{"compound": "Hg₂CdTeSe₂", "space_group": "Imm2", "method": "r2SCAN+rVV10", "total spin moment per formula unit [μB]": 0.00}